DFT results

Formula	Space group	Functional	Remark	Result
SrCeAsP	R3m	r²SCAN+rVV10	-	quadrupole coupling size (As) 11.3 MHz; highest NQR line (As) 5.63 MHz; field gradient Vzz (P) 0.75 ×10²¹ V/m²; field gradient's asymmetry (P) 0.00
W₃MoSe₄S₄	P3m1	r²SCAN+rVV10	-	mean Bader charge (W) 1.37 e; mean Bader charge (Mo) 1.03 e; mean Bader charge (Se) -0.54 e; mean Bader charge (S) -0.74 e
ScHfFeCu	P4mm	DFT-r2SCAN	-	electrons per atom (filled shells, Sc 3d) 1.9; band centre from the Fermi level (filled shells, Sc 3d) -1.74 eV; electrons per atom (filled shells, Hf 5d) 3.2; band centre from the Fermi level (filled shells, Hf 5d) -2.32 eV; electrons per atom (filled shells, Fe 3d) 7.0; band centre from the Fermi level (filled shells, Fe 3d) -1.55 eV
La₂Ga₂Se	R3̄m	r²SCAN+rVV10	-	absorption of a small sphere in water (400 to 700 nm) 17 μm²/μm³; absorption of a small sphere in water (700 to 1350 nm) 6.0 μm²/μm³
Mg2CoH5	P4/nmm	r²SCAN+SOC	The undoped crystal's own electrons and holes change the coefficient by 10 μV/K or more up to 10¹⁹ per cm³ at 600 K and up to 10²⁰ at 900 K, and the second set's often at heavier doping and lower temperature too. Those values, of which some even have their sign reversed, hang on the gap, and on giving electrons and holes the same relaxation time. r2SCAN usually makes a gap too narrow. HSE06 gives these bands a gap of 1.32 eV	undoped Seebeck coefficient (300 K) -400 μV/K; undoped Seebeck coefficient (600 K) -218 μV/K; undoped Seebeck coefficient (900 K) -166 μV/K
Ba₂ZrS₄(001) [I4/mmm] covered by Mo₃Si(100) [Pm3̄n]	-	r²SCAN+rVV10	this method failed a lab check: work of separation	work of separation 1.75 J/m²
BiFeCr₂O₈	C2/m	DFT-r2SCAN	-	Curie temperature 246 K; mean field temperature 386 K; Curie Weiss temperature -199 K; spin wave stiffness 1050 meV Å²
melt-quenched amorphous Bi₀.₆₈Nb₀.₂Ti₀.₁₂O₁.₇₆	-	r²SCAN+rVV10	a learned potential made the glass; this method failed its lab check; its conductivities tend to be low	Allen-Feldman thermal conductivity (600 K) 0.665 W/(m K)